| crystal | space group | method | result |
|---|---|---|---|
| rhombohedral AgCo3Rh | R3m, #160 | r²SCAN | unit-cell volume (hexagonal axes) 194.4 Å³; number of atoms in the cell 15; volume per atom 12.96 Å³ |
| rhombohedral YSiO | R-3m, #166 | MS1 | unit-cell volume (hexagonal axes, 18 atoms) 311.8 Å³ |
| FeCoB2 | Pmc21 | SevenNet-l3i5 (machine-learned potential) | unit-cell volume 62.88 Å³; number of atoms in the cell 8 |
| Ba4Y2Cu5PdO14 | Fmmm | r²SCAN+U | unit-cell volume (104 atoms) 1406 Å³ |